Simulation summary

Crystal & Symmetry & Method & Remark & Net magnetic moment [μB/formula unit] \\
\hline
GdCd$_{4}$O(BO$_{3}$)$_{3}$ & Cm & r²SCAN+rVV10 & in its own antiferromagnetic order & 0.00 \\
ZnSiBiSb & R3m & DFT (PBEsol) & - & 0.00 \\